Computed values

Crystal, Space group, System, Theory, Remark, Result
α-BeCl2, Ibam, "Li on Be's site, in the growth that favours it most", r2SCAN+rVV10 with HSE06 band edges, further charges may be stable, formation energy at the VBM for charge state 0 1.44 eV; formation energy at the VBM for charge state -1 4.11 eV
rutile TiO₂, -, Si_O, DD-RSH-CAM, -, ε(3+/4+) − E_v 3.28 eV